DFT results

Within DFT (r2SCAN), Hf5Rh3 (P4/mmm) is found to have a volume of the unit cell (8 atoms) of 146.3 Å³ and a volume per atom of 18.29 Å³. Fe3PdN (Pm-3m) was studied in DFT (r2SCAN), where its volume of the unit cell equals 57.18 Å³ and its number of atoms in the cell equals 5. SrCaNi2C2 (Fmmm) was studied in BLYP, where its volume of the unit cell equals 841.6 Å³ and its number of formula units Z equals 8. Tb2Ni2Sn (P4/mbm) was studied in r²SCAN+rVV10, where its volume of the unit cell (10 atoms) equals 194.4 Å³. Ba2Au2Sn (C2/m) was studied in hybrid DFT (HSE06), where its volume of the unit cell (10 atoms) equals 306.1 Å³. Within DFT (r2SCAN), Hf2W4Al3C3 (C2/c) is found to have a volume of the unit cell of 669.6 Å³, a number of atoms in the cell of 48 and a volume per atom of 13.95 Å³. Cs3GaP2 (C2/c) was studied in DFT-PBE, where its volume of the unit cell equals 1130 Å³, its number of atoms in the cell equals 24 and its volume per atom equals 47.07 Å³. Li2LaBiSe2S2 (P2/m) was studied in DFT-PBEsol, where its volume of the unit cell (Z = 1) equals 183.1 Å³. CuAu-I ordered InGaAs2 was studied in SevenNet-l3i5 (machine-learned potential), where its volume of the unit cell equals 106.8 Å³, its number of atoms in the cell equals 4 and its volume per atom equals 26.70 Å³. Within DFT (r2SCAN), Rb4BaSrAg2 (P3m1) is found to have a volume of the unit cell of 512.2 Å³, a number of formula units Z of 1 and a volume per atom of 64.03 Å³. Within r²SCAN-L, NbRuRhPt (Pmmm) is found to have a volume of the unit cell (4 atoms) of 60.11 Å³ and a volume per atom of 15.03 Å³. Within DFT (r2SCAN), Ba3Pd2In9 (Immm) is found to have a volume of the unit cell of 772.2 Å³ and a number of formula units Z of 2.